Crystal	Symmetry	Functional	Cell volume (21 atoms) [Å³]	Volume per atom [Å³]
CoNiIr$_{3}$In$_{2}$	P3	r²SCAN	346.9	16.52